* Co₁₆RuFe₃Zr₄ (space group No. 215): DFT-PBEsol magnetic moment 1.23 Bohr magnetons per atom
* SnV₄SiC₂ (space group No. 187): DFT-r2SCAN magnetic moment 0.08 Bohr magnetons per atom
* Sn₃Pt₄MnBa₂ (space group No. 115): DFT-r2SCAN magnetic moment 0.00 Bohr magnetons per atom
* CoZnRbCs₅O₅ (space group No. 8): r²SCAN+U+rVV10 magnetic moment 0.23 Bohr magnetons per atom
* Fe5SiAs (space group P4/mmm), -2% biaxial strain in the (001) plane: DFT-HSE06 magnetic moment 1.93 Bohr magnetons per atom
* TaLuLiN₃ (space group No. 5): DFT-HSE06 magnetic moment 0.00 Bohr magnetons per atom
* YCu4Co3O12 (space group Im-3): r²SCAN+U magnetic moment 0.00 Bohr magnetons per atom
* VScAc₂O₆ (space group No. 14): r²SCAN+U magnetic moment 0.00 Bohr magnetons per atom
* Rh₅Ta₂Ge (space group No. 123): DFT-r2SCAN magnetic moment 0.00 Bohr magnetons per atom
* Sc₂NiSiO₆ (space group No. 148): DFT-r2SCAN magnetic moment 0.20 Bohr magnetons per atom
* ZnAg₂GeS₄ (space group No. 7): DFT-r2SCAN magnetic moment 0.00 Bohr magnetons per atom
* ZrGaO₄ (space group No. 12): r²SCAN+rVV10 magnetic moment 0.00 Bohr magnetons per atom
* FeRh₂Hf (space group No. 123): TASK (remark: not the ground state) magnetic moment 0.96 Bohr magnetons per atom
* Rh₃Sr₂As₃ (space group No. 71): DFT-r2SCAN magnetic moment 0.00 Bohr magnetons per atom
* Zn₃Pd₂Ti (space group No. 99): LDA (VWN) magnetic moment 0.08 Bohr magnetons per atom
* VTiSrO₅ (space group No. 15): DFT-r2SCAN magnetic moment 0.12 Bohr magnetons per atom